Simulation summary

| Crystal | Space group | System | Theory | Remark | Result |
|---|---|---|---|---|---|
| Y3Mn2N6 | I4/mmm | - | HSE06 | - | calculated bandgap energy 0.00 eV |
| ZnIn2SnP4 | I-42m | - | an optimally tuned hybrid with spin-orbit coupling | - | calculated bandgap energy 1.48 eV |
| Ta2Rh2GaSb | I-42d | - | HSE06 with spin–orbit coupling | - | Seebeck coefficient S (undoped, DOS scattering, 600 K) -859 uV/K; Seebeck coefficient S (undoped, DOS scattering, 900 K) -656 uV/K |
| YCrTeO6 | P-31c | 300 K | r²SCAN+U | - | lattice contribution to the thermal conductivity 13 W/(m·K); isotope-pure lattice thermal conductivity (LTC) 13 W/(m·K); phonon thermal conductivity κph in grains of size 100 nm 7.6 W/(m·K); phonon thermal diffusivity Dph 5.1 mm²/s; isochoric heat capacity per unit volume 2.46 MJ/(m³ K); heat-capacity-weighted mean anharmonic linewidth relative to frequency (%) 0.81 |
| Au3Fe electrode on a-HfO2 | - | - | r²SCAN with HSE06 band edges | a learned potential made the glass; doubtful | hole Schottky barrier 3.164 eV |
| BaLa2Mn2O7 | I4/mmm | - | r²SCAN+U | - | ε1 at 633 nm 1.2; imaginary permittivity ε″ at 633 nm 2.3 |
| holmium monosilicate | P21/c | 600 K | r²SCAN | - | third-order force as a percentage of the second-order force for classical thermal displacements 19; percentage contribution of four-phonon processes to the scattering of heat-carrying phonons 18; Wigner coherence term as a percentage of total κL 41 |
| Sc4Se5S | C2/m | - | r²SCAN+rVV10 | - | atomic volume 23.4 Å^3/atom |
| ZrNb3O6 | R-3 | - | r²SCAN | - | net spin moment 0.00 Bohr magnetons per atom |
| HfZrNbAu | P4mm | - | r²SCAN | - | mean Bader atomic volume of hafnium 16.3 Å^3; mean Bader atomic volume of zirconium 16.0 Å^3; mean Bader atomic volume of niobium 21.3 Å^3; mean Bader atomic volume of gold 25.3 Å^3 |
| InAl2PSb2 | Cm | - | PET-OMat-S (machine-learned potential) | - | B0 52 GPa |
| ZrW5Mo6 | Immm | - | r²SCAN | - | total DOS at the Fermi energy calculated with SOC 0.44 per eV per atom |
| K2ScCrO4 | P2/m | - | r²SCAN+U | - | energy offset ΔE to the next same-spin valence band 0.31 eV |
| manganese monosilicide | Cmcm | - | r²SCAN | - | G-modulus 76 GPa; elastic modulus (E) 172 GPa |
| ZB indium phosphide | - | carbon–zinc defect pair (C_P–Zn_In) | r²SCAN | - | charge-state transition level (1-/2-) referenced to the VBM 0.17 eV |
| Hf2CuSi | P21/m | - | r²SCAN | - | unscreened plasma energy of the conduction electrons 3.80 eV; minimum unscreened plasma energy over polarizations 2.90 eV; lowest plasmon frequency 17.53 eV; plasmonic figure of merit −ε′/ε″ at 633 nm 0.11; αs (opaque sample) 46 %; T_lum (film thickness 10 nm) 37 % |